DFT results

With PBEsol, at the ground state's structure, we obtain for Cs₂BaSrI₆ (space group P2₁/c, no. 14) an estimated depth of the Ce³⁺ 5d level below the conduction band edge of 1.77 eV.

Calculations on La₄Al₆O₁₅ (space group C2/c, no. 15) with PBEsol, at the ground state's structure yield an estimated depth of the Ce³⁺ 5d level below the conduction band edge of 0.05 eV.

Calculations on γ-yttrium disilicate with r²SCAN+U, at the ground state's structure yield an estimated depth of the Ce³⁺ 5d level below the conduction band edge of 0.70 eV.

With r²SCAN+U, at the ground state's structure, we obtain for K₃GdI₆ (space group P2₁/c, no. 14) an estimated depth of the Ce³⁺ 5d level below the conduction band edge of 0.69 eV.